Simulation summary

When BeHg3S4 [I-42m] is calculated with LDA, the hole mass (harmonic mean over directions) is 0.138 m_e.